Compound & Symmetry & Case & Theory & Result & measured \\
\hline
NiSbAs & P2$_{1}$/c, No. 14 & - & PET-OMAD-S (machine-learned potential) & min. optical phonon freq. at Γ (imag. as negative) 62.62 cm⁻¹; isotropically averaged linear thermal expansion coefficient (TEC) at room temperature 10.83 ×10⁻⁶ K⁻¹; Grüneisen parameter at room temperature 1.617; heat capacity C$_{p}$ at room temperature 71.49 J/(mol K); absolute entropy at 298.15 K 98.64 J/(mol K) & - \\
CaZrP$_{2}$ & R$\bar{3}$m, No. 166 & - & PET-OMAD-S (machine-learned potential) & min. optical phonon freq. at Γ (imag. as negative) 152.8 cm⁻¹; isotropically averaged linear thermal expansion coefficient (TEC) at room temperature 11.00 ×10⁻⁶ K⁻¹; linear thermal expansivity normal to the c-axis at room temperature 5.183 ×10⁻⁶ K⁻¹; linear thermal expansivity along c at room temperature 22.65 ×10⁻⁶ K⁻¹; Grüneisen parameter at room temperature 1.499; heat capacity C$_{p}$ at room temperature 91.68 J/(mol K) & - \\
tetragonal BaTiN2 & P4/nmm & - & r²SCAN & min. optical phonon freq. at Γ (imag. as negative) 81.21 cm⁻¹; isotropically averaged linear thermal expansion coefficient (TEC) at room temperature 8.291 ×10⁻⁶ K⁻¹; Grüneisen parameter at room temperature 1.288; heat capacity C$_{p}$ at room temperature 79.56 J/(mol K); absolute entropy at 298.15 K 89.72 J/(mol K) & - \\
ordered W$_{0.75}$Mo$_{0.25}$ & P4/mmm, No. 123 & - & PBEsol & min. optical phonon freq. at Γ (imag. as negative) 125.3 cm⁻¹; isotropically averaged linear thermal expansion coefficient (TEC) at room temperature 4.628 ×10⁻⁶ K⁻¹; linear thermal expansivity normal to the c-axis at room temperature 4.514 ×10⁻⁶ K⁻¹; linear thermal expansivity along c at room temperature 4.857 ×10⁻⁶ K⁻¹; Grüneisen parameter at room temperature 1.723; heat capacity C$_{p}$ at room temperature 24.03 J/(mol K) & - \\
Be$_{2}$SbN$_{3}$ & Cmc2$_{1}$, No. 36 & - & PBEsol & min. optical phonon freq. at Γ (imag. as negative) 138.2 cm⁻¹; average electronic part of the relative permittivity 6.442; isotropically averaged linear thermal expansion coefficient (TEC) at room temperature 4.647 ×10⁻⁶ K⁻¹; Grüneisen parameter at room temperature 0.920; heat capacity C$_{p}$ at room temperature 90.90 J/(mol K); absolute entropy at 298.15 K 66.60 J/(mol K) & - \\
triclinic GaPS2Se2 & P1 & - & r²SCAN & min. optical phonon freq. at Γ (imag. as negative) 73.70 cm⁻¹; isotropically averaged linear thermal expansion coefficient (TEC) at room temperature 12.44 ×10⁻⁶ K⁻¹; Grüneisen parameter at room temperature 0.582; heat capacity C$_{p}$ at room temperature 133.02 J/(mol K); absolute entropy at 298.15 K 184.44 J/(mol K) & - \\
MgBe$_{2}$P$_{2}$ & P$\bar{3}$m1, No. 164 & - & PET-OMAD-S (machine-learned potential) & min. optical phonon freq. at Γ (imag. as negative) 192.2 cm⁻¹; isotropically averaged linear thermal expansion coefficient (TEC) at room temperature 7.979 ×10⁻⁶ K⁻¹; linear thermal expansivity normal to the c-axis at room temperature 12.37 ×10⁻⁶ K⁻¹; linear thermal expansivity along c at room temperature -0.806 ×10⁻⁶ K⁻¹; Grüneisen parameter at room temperature 0.928; heat capacity C$_{p}$ at room temperature 100.25 J/(mol K) & - \\
ordered Sc$_{0.6}$In$_{0.4}$N & Immm, No. 71 & - & PET-OMAD-S (machine-learned potential) & min. optical phonon freq. at Γ (imag. as negative) 111.0 cm⁻¹; isotropically averaged linear thermal expansion coefficient (TEC) at room temperature 10.09 ×10⁻⁶ K⁻¹; Grüneisen parameter at room temperature 2.018; heat capacity C$_{p}$ at room temperature 40.72 J/(mol K); absolute entropy at 298.15 K 39.22 J/(mol K) & - \\
dihafnium sulfide (Hf2S) & P$\bar{3}$m1, No. 164 & - & PET-OMAD-S (machine-learned potential) & min. optical phonon freq. at Γ (imag. as negative) 102.6 cm⁻¹; isotropically averaged linear thermal expansion coefficient (TEC) at room temperature 7.767 ×10⁻⁶ K⁻¹; linear thermal expansivity normal to the c-axis at room temperature -1.515 ×10⁻⁶ K⁻¹; linear thermal expansivity along c at room temperature 26.33 ×10⁻⁶ K⁻¹; Grüneisen parameter at room temperature 1.467; heat capacity C$_{p}$ at room temperature 69.63 J/(mol K) & - \\
ordered AlAs$_{0.25}$P$_{0.75}$ & P3m1, No. 156 & - & PET-OMAD-S (machine-learned potential) & min. optical phonon freq. at Γ (imag. as negative) 63.70 cm⁻¹; isotropically averaged linear thermal expansion coefficient (TEC) at room temperature 2.449 ×10⁻⁶ K⁻¹; linear thermal expansivity normal to the c-axis at room temperature 1.974 ×10⁻⁶ K⁻¹; linear thermal expansivity along c at room temperature 3.401 ×10⁻⁶ K⁻¹; Grüneisen parameter at room temperature 0.352; heat capacity C$_{p}$ at room temperature 42.28 J/(mol K) & - \\
CaPbTi$_{2}$O$_{6}$ & Amm2, No. 38 & - & PBEsol & min. optical phonon freq. at Γ (imag. as negative) 72.68 cm⁻¹; heat capacity C$_{p}$ at room temperature 198.0 J/(mol K); absolute entropy at 298.15 K 217.2 J/(mol K) & - \\
CaAl2As2 & R-3m & - & PET-OMAD-S (machine-learned potential) & min. optical phonon freq. at Γ (imag. as negative) 91.09 cm⁻¹; isotropically averaged linear thermal expansion coefficient (TEC) at room temperature 8.601 ×10⁻⁶ K⁻¹; linear thermal expansivity normal to the c-axis at room temperature 9.109 ×10⁻⁶ K⁻¹; linear thermal expansivity along c at room temperature 7.585 ×10⁻⁶ K⁻¹; Grüneisen parameter at room temperature 0.916; heat capacity C$_{p}$ at room temperature 115.10 J/(mol K) & - \\
Li$_{2}$PdSb & F$\bar{4}$3m, No. 216 & - & PET-OMAD-S (machine-learned potential) & min. optical phonon freq. at Γ (imag. as negative) 135.4 cm⁻¹; isotropically averaged linear thermal expansion coefficient (TEC) at room temperature 19.51 ×10⁻⁶ K⁻¹; Grüneisen parameter at room temperature 1.734; heat capacity C$_{p}$ at room temperature 92.52 J/(mol K); absolute entropy at 298.15 K 122.80 J/(mol K) & - \\
orthorhombic lead bromide (PbBr2) & - & at 6 GPa & PET-OMAD-S (machine-learned potential) & min. optical phonon freq. at Γ (imag. as negative) 30.20 cm⁻¹; isotropically averaged linear thermal expansion coefficient (TEC) at room temperature 15.40 ×10⁻⁶ K⁻¹; Grüneisen parameter at room temperature 1.728; heat capacity C$_{p}$ at room temperature 75.03 J/(mol K); absolute entropy at 298.15 K 141.48 J/(mol K) & PbBr2 (Pnma) at ambient pressure: heat capacity 80.12 J/(mol K) (298 K); PbBr2 (orthorhombic, Pnma) at ambient pressure: standard entropy 161.5 J/(mol K) (298 K) \\
ordered Hg$_{0.5}$Cd$_{0.5}$S$_{0.5}$Se$_{0.5}$ & Pmm2, No. 25 & - & PBEsol & min. optical phonon freq. at Γ (imag. as negative) 28.99 cm⁻¹; isotropically averaged linear thermal expansion coefficient (TEC) at room temperature 2.807 ×10⁻⁶ K⁻¹; Grüneisen parameter at room temperature 0.321; heat capacity C$_{p}$ at room temperature 47.56 J/(mol K); absolute entropy at 298.15 K 86.76 J/(mol K) & - \\
RuRhPt$_{2}$ & P4/mmm, No. 123 & - & PET-OMAD-S (machine-learned potential) & min. optical phonon freq. at Γ (imag. as negative) 132.5 cm⁻¹; isotropically averaged linear thermal expansion coefficient (TEC) at room temperature 9.434 ×10⁻⁶ K⁻¹; Grüneisen parameter at room temperature 2.948; heat capacity C$_{p}$ at room temperature 97.60 J/(mol K); absolute entropy at 298.15 K 136.76 J/(mol K) & - \\
NaCaP & P-62m & - & PET-OMAD-S (machine-learned potential) & min. optical phonon freq. at Γ (imag. as negative) 129.4 cm⁻¹; isotropically averaged linear thermal expansion coefficient (TEC) at room temperature 21.68 ×10⁻⁶ K⁻¹; linear thermal expansivity normal to the c-axis at room temperature 24.76 ×10⁻⁶ K⁻¹; linear thermal expansivity along c at room temperature 15.53 ×10⁻⁶ K⁻¹; Grüneisen parameter at room temperature 1.611; heat capacity C$_{p}$ at room temperature 72.15 J/(mol K) & - \\
calcite-type magnesium carbonate (MgCO3) & - & at 15 GPa & r²SCAN & min. optical phonon freq. at Γ (imag. as negative) 236.0 cm⁻¹; isotropically averaged linear thermal expansion coefficient (TEC) at room temperature 5.886 ×10⁻⁶ K⁻¹; Grüneisen parameter at room temperature 1.161; heat capacity C$_{p}$ at room temperature 70.10 J/(mol K); absolute entropy at 298.15 K 53.60 J/(mol K) & MgCO3 (R-3c) at ambient pressure: heat capacity 75.52 J/(mol K) (298 K); MgCO3 (calcite type, R-3c) at ambient pressure: linear thermal expansion coefficient 11 10⁻⁶/K (mean, one-third of volume expansion); MgCO3 (magnesite, R-3c) at ambient pressure: Grüneisen parameter 1.32 (298 K), standard entropy 65.69 J/(mol K) (298.15 K) \\
aluminum nitride (AlN) & P4$_{2}$/mnm, No. 136 & - & r²SCAN & min. optical phonon freq. at Γ (imag. as negative) 129.8 cm⁻¹; isotropically averaged linear thermal expansion coefficient (TEC) at room temperature 2.808 ×10⁻⁶ K⁻¹; Grüneisen parameter at room temperature 0.729; heat capacity C$_{p}$ at room temperature 29.90 J/(mol K); absolute entropy at 298.15 K 19.976 J/(mol K) & AlN (P63mc): heat capacity 30 J/(mol K) (298 K), standard entropy 20.17 J/(mol K) (298.15 K); AlN (hexagonal, P63mc): linear thermal expansion coefficient 5.7 10⁻⁶/K \\
MgAg$_{2}$SiS$_{4}$ & P$\bar{4}$2m, No. 111 & - & r²SCAN & min. optical phonon freq. at Γ (imag. as negative) 37.48 cm⁻¹; isotropically averaged linear thermal expansion coefficient (TEC) at room temperature 5.622 ×10⁻⁶ K⁻¹; Grüneisen parameter at room temperature 0.636; heat capacity C$_{p}$ at room temperature 176.80 J/(mol K); absolute entropy at 298.15 K 258.32 J/(mol K) & - \\
Ga$_{2}$S$_{2}$Te & I4$_{1}$md, No. 109 & - & r²SCAN & min. optical phonon freq. at Γ (imag. as negative) 53.54 cm⁻¹; isotropically averaged linear thermal expansion coefficient (TEC) at room temperature 8.844 ×10⁻⁶ K⁻¹; Grüneisen parameter at room temperature 0.562; heat capacity C$_{p}$ at room temperature 114.15 J/(mol K); absolute entropy at 298.15 K 165.50 J/(mol K) & - \\
LaAlGe & I41md & - & PBEsol & min. optical phonon freq. at Γ (imag. as negative) 72.51 cm⁻¹; isotropically averaged linear thermal expansion coefficient (TEC) at room temperature 11.73 ×10⁻⁶ K⁻¹; Grüneisen parameter at room temperature 1.609; heat capacity C$_{p}$ at room temperature 71.37 J/(mol K); absolute entropy at 298.15 K 101.52 J/(mol K) & - \\
D022-TiGa$_{3}$ & - & - & PBEsol & min. optical phonon freq. at Γ (imag. as negative) 112.8 cm⁻¹; isotropically averaged linear thermal expansion coefficient (TEC) at room temperature 13.41 ×10⁻⁶ K⁻¹; linear thermal expansivity normal to the c-axis at room temperature 14.00 ×10⁻⁶ K⁻¹; linear thermal expansivity along c at room temperature 12.23 ×10⁻⁶ K⁻¹; Grüneisen parameter at room temperature 1.759; heat capacity C$_{p}$ at room temperature 96.80 J/(mol K) & - \\
InGa2Al2P5 & Imm2 & - & PET-OMAD-S (machine-learned potential) & min. optical phonon freq. at Γ (imag. as negative) 60.90 cm⁻¹; isotropically averaged linear thermal expansion coefficient (TEC) at room temperature 3.672 ×10⁻⁶ K⁻¹; Grüneisen parameter at room temperature 0.502; heat capacity C$_{p}$ at room temperature 216.5 J/(mol K); absolute entropy at 298.15 K 264.7 J/(mol K) & - \\